First-principles data

crystal  symmetry  functional  result
Ni9FeMn2  P-3m1  r²SCAN+rVV10  unit cell volume (12 atoms) 131.3 Å³; volume per atom 10.94 Å³
MoWS2O2  Cmmm  r2SCAN  cell volume V 172.6 Å³; number of formula units Z 2